Computed values

[DFT-LDA] Sr2TiSnO6 [I4/m]: unit cell volume (Z = 2) = 243.7 Å³
[TPSS] CsSrF3 [R-3c]: unit cell volume (hexagonal axes, 30 atoms) = 663.4 Å³, volume per atom = 22.11 Å³
[r²SCAN] Mn2FeRh4Pb [Pmmn]: unit cell volume = 238.7 Å³, number of formula units Z = 2
[vdW-DF2] Pd5Se4 [P21/c]: unit cell volume (Z = 2) = 387.0 Å³
[PET-OMat-S (machine-learned potential)] Al2ZrO5 [Cmcm]: unit cell volume = 366.9 Å³, number of formula units Z = 4
[r²SCAN] SnSiGe2 [C2/m]: unit cell volume = 397.3 Å³, number of atoms in the cell = 16
[PET-MAD-S 1.6+D3(BJ) (machine-learned potential)] Hf2SnS4Se2 [Cm]: unit cell volume = 428.5 Å³, number of atoms in the cell = 18, volume per atom = 23.81 Å³
[GGA-PBEsol] CrNi12Sn3 [P4/mmm]: unit cell volume (16 atoms) = 191.6 Å³
[MACE-MPA-0 (machine-learned potential)] Nb2MoRu4Ag [P4/mmm] (remark: doubtful: it relaxed to a cell whose proportions differ from the given one's by over 8%): unit cell volume (8 atoms) = 124.9 Å³, volume per atom = 15.61 Å³
[r2SCAN+rVV10] ZnTe [F-43m]: unit cell volume = 225.0 Å³, number of atoms in the cell = 8, volume per atom = 28.13 Å³
[SevenNet-l3i5 (machine-learned potential)] NiAg [Pm-3m]: unit cell volume (Z = 1) = 29.29 Å³
[GGA-PBEsol] Hg3ZnSe4 [Amm2]: unit cell volume = 436.0 Å³, number of formula units Z = 2, volume per atom = 27.25 Å³